HfZr2TiN4 in Pmm2 | rev-vdW-DF2 | volume of the unit cell 90.35 Å³ | number of formula units Z 1 | volume per atom 11.29 Å³
NiRu2Cu2Al5 in Cm | HSE06 | unit cell volume (20 atoms) 281.7 Å³
LiCuS in Cmcm | r2SCAN | unit cell volume (Z = 4) 175.8 Å³
Sn5Si3 in P-4m2 | PBEsol | volume of the unit cell 227.7 Å³ | number of atoms in the cell 8
CsOH in Cmc2_1 | optB88-vdW | unit cell volume (Z = 4) 220.3 Å³ | volume per atom 18.36 Å³
cubic Mg2Ge | PBEsol | conventional cell volume 257.7 Å³ | number of formula units Z 4 | volume per atom 21.48 Å³
2H-GaSb | PBE | cell volume (4 atoms) 119.9 Å³
L12 ZrRh3 | HSE06 | cell volume (Z = 1) 59.76 Å³